DFT results

| Crystal | Symmetry | System | Functional | Remark | Result |
|---|---|---|---|---|---|
| barium indium germanide Ba<sub>2</sub>InGe | P2<sub>1</sub>/m | - | r2SCAN meta-GGA | - | quadrupole coupling size (Ge) 26.9 MHz; highest NQR line (Ge) 4.41 MHz |
| zirconium molybdenum telluride Zr<sub>6</sub>MoTe<sub>2</sub> | P-62m | - | r2SCAN meta-GGA | - | shear modulus 51.6 GPa; Young's modulus 134 GPa; Poisson ratio 0.30; density 7.54 g/cm³; hydrostatic bulk modulus 113 GPa; universal anisotropy index 0.20 |
| LaScCu3 | Cmcm | - | r2SCAN meta-GGA | - | permittivity at 633 nm (ε1) -11; permittivity at 633 nm (ε2) 9.9 |
| thallium plutonium chloride Tl<sub>2</sub>Pu<sub>2</sub>Cl<sub>7</sub> | Cmmm | - | r2SCAN+rVV10 | - | magnetisation 0.39 T; spin polarisation at Fermi level 100 % |
| ordered Hf<sub>0.5</sub>Ti<sub>2.5</sub>MoGa<sub>2</sub> | C2/m | - | PET-OMAD-S (machine-learned potential) | without LO-TO splitting | highest zone-center phonon 299 cm-1 |
| silver palladium fluoride AgPdF<sub>4</sub> | P2<sub>1</sub>/c | - | r2SCAN meta-GGA | - | Neel temperature 61 K; mean field temperature 101 K; Curie Weiss temperature -88 K; magnon bandwidth 58 meV; fastest magnon speed 23 km/s; slowest magnon speed 6.9 km/s |
| manganese palladium oxide Mn<sub>2</sub>PdO<sub>6</sub> | P-31m | T/K = 600 | r2SCAN+U+rVV10 | - | median speed (heat carriers along the worst direction) 1.5 km/s; median lifetime (heat carriers along the worst direction) 13 ps |
| Tl<sub>2</sub>VBr<sub>4</sub>Cl<sub>2</sub> | C2/m | - | r2SCAN+U+rVV10 shifted to the HSE06 gap | - | refractive index at long wavelengths 2.38; electronic permittivity 5.66; refractive index at 589 nm 2.96; birefringence at long wavelengths 0.149; birefringence at 589 nm 0.525; onset of direct absorption at 1 per μm 1.89 eV |
| thallium yttrium plutonium telluride Tl<sub>3</sub>YPu<sub>2</sub>Te<sub>6</sub> | C2/m | - | r2SCAN+rVV10 | - | sizes of spin moments (with spin-orbit coupling, Pu) 4.79 μB |
| wurtzite AlN | P6<sub>3</sub>mc | complex of a germanium-for-aluminum substitution and a hafnium-for-aluminum substitution | r2SCAN meta-GGA | - | metastable transition level above valence band (+2/+1) 3.52 eV; metastable transition level above valence band (+1/0) 3.11 eV |
| BaLa2Ni | R3m | - | r2SCAN meta-GGA | - | unscreened plasma energy of free electrons 1.84 eV; least unscreened plasma energy over polarisations 1.64 eV; lowest plasmon 9.01 eV; plasmonic quality −ε1/ε2 at 633 nm 0.34; sunlight absorbed by an opaque piece 42 %; daylight through a 10 nm film 35 % |
| BiAl0.5Sc0.5O3/SrSn0.75Ti0.25O3 on SrSn0.75Ti0.25O3(001) | - | - | a dielectric-dependent hybrid + spin-orbit coupling | this method failed a lab check: barrier for electrons | electron barrier from the first layer into the second 0.831 eV |
| Mg6Pt2Sn | Immm | - | r2SCAN meta-GGA | - | states at the Fermi level per eV per atom of its element (Pt 5d) 0.16; states at the Fermi level per eV per atom of its element (Sn 5s) 0.058; states at the Fermi level per eV per atom of its element (Sn 5p) 0.54 |
| Ba4P6N12S | I-43m | - | r2SCAN+rVV10 | - | volume 15.8 Å³/atom |
| intermetallic Y<sub>3</sub>ScIn<sub>12</sub> | P4/mmm | (001) facet, ScIn termination above 2 In and, on the other side, 2 In termination above YIn, 2 In, YIn, 2 In and YIn | r2SCAN meta-GGA | - | mean surface energy 0.84 J/m²; mean tensile surface stress averaged over directions 1.7 N/m |
| intermetallic Ti<sub>4</sub>Nb<sub>2</sub>Re<sub>4</sub>Hg<sub>3</sub> | I4/mmm | - | r2SCAN meta-GGA | - | density 12.97 g/cm³; cohesive energy 5.14 eV/atom; states at Fermi level 0.441 per eV per atom |
| calcium chloride CaCl<sub>2</sub> | Pbcn | - | r2SCAN+rVV10 | - | hole mass (along a) 1.8 m_e; hole mass (along c) 7.3 m_e; hole mass (along b) 8.6 m_e |
| yttrium aluminum telluride Y<sub>3</sub>AlTe<sub>6</sub> | R-3 | using the Sc<sub>3</sub>AlTe<sub>6</sub> cell parameters | HSEsol | - | computed smallest direct gap 1.527 eV |
| CuAlSnSe4 | I-4 | +1% biaxial strain in the (001) plane | DFT (PBEsol) | - | computed smallest direct gap 0.472 eV |
| yttrium oxide Y<sub>4</sub>O | Pm-3m | - | r2SCAN meta-GGA | - | reflectance (450 nm) 48 %; reflectance (550 nm) 49 %; reflectance (633 nm) 50 %; reflectance (650 nm) 50 % |
| β-Ga2O3 | C2/m | Sn on Ga's site next to Zr on Ga's site | r2SCAN meta-GGA | at or just beyond a band edge in HSE06 | transition level above valence band (+2/0) 3.41 eV |
| SnBSe<sub>3</sub> | P1 | - | r2SCAN+rVV10 and r2SCAN | - | strongest infrared line 544 cm-1; strongest infrared line's intensity 148 km/mol; total infrared intensity 1114 km/mol; highest polar longitudinal frequency 649 cm-1 |
| intermetallic Mg<sub>3</sub>InGa<sub>2</sub> | P4/mmm | - | r2SCAN meta-GGA | - | bulk modulus 51 GPa |
| SnAt<sub>2</sub> | P6<sub>3</sub>mc | - | r2SCAN shifted to the HSE06 gap + spin-orbit coupling | - | refractive index at 589 nm (across c) 4.15; refractive index at 589 nm (along c) 3.66 |
| LiGdNiGe | F-43m | - | r2SCAN meta-GGA | - | electron density of states mass 3.1 m_e; effective density of conduction states at 300 K 1.3e+20 per cm³; distance to the next conduction band of its spin 0.82 eV; hole mass 0.40 m_e; hole density of states mass 1.8 m_e; effective density of valence states at 300 K 6.2e+19 per cm³ |
| ordered In<sub>0.5</sub>Ga<sub>0.5</sub>N | Pmc2<sub>1</sub> | gallium vacancy | r2SCAN with HSE06 band edges | - | unpaired electrons (charge +3) 0.00; unpaired electrons (charge +2) 1; unpaired electrons (charge +1) 0.00 |
| Lu3Si5 on GaAs(001) | - | - | r2SCAN with HSE06 band edges | this method failed a lab check: a barrier's change between two contacts on one III–V crystal; this method failed a lab check: a barrier's change between two nitrides or other such compounds on Si or Ge | electron barrier 0.54 eV; hole barrier 0.69 eV |
| full-Heusler Co<sub>2</sub>FeGa | - | - | r2SCAN meta-GGA | - | rms displacement along one axis at 298 K (Co) 0.060 Å; rms displacement along one axis at 298 K (Fe) 0.059 Å; rms displacement along one axis at 298 K (Ga) 0.063 Å |
| intermetallic Ca<sub>3</sub>Pd<sub>2</sub>Au<sub>9</sub> | Immm | - | r2SCAN meta-GGA | - | plasma frequency 4.13 eV; rms Fermi velocity 6.28 ×10⁵ m/s; resistivity times mean free path 19.7 ×10⁻¹⁶ Ω m²; lowest plasma frequency 3.71 eV; highest plasma frequency 4.42 eV; resistivity times mean free path along best axis 16.4 ×10⁻¹⁶ Ω m² |
| Al<sub>4</sub>(P<sub>2</sub>S<sub>6</sub>)<sub>3</sub> | C2 | - | r2SCAN+rVV10 | - | gap slope with pressure -54.8 meV/GPa; computed gap slope with log volume 1.43 eV; hydrostatic bulk modulus 26.2 GPa |
| AgPO<sub>3</sub> | P2<sub>1</sub>/c | hydrogen at an interstitial site | r2SCAN with HSE06 band edges | - | transition level above valence band (+1/-1) 2.69 eV; transition level below conduction band (+1/-1) 1.14 eV |
| intermetallic Ti<sub>2</sub>Fe<sub>3</sub>Sn | P6<sub>3</sub>/mmc | - | r2SCAN meta-GGA | - | elastic constant (C11) 249 GPa; elastic constant (C12) 76.6 GPa; elastic constant (C13) 65.1 GPa; elastic constant (C33) 209 GPa; elastic constant (C44) 43.1 GPa |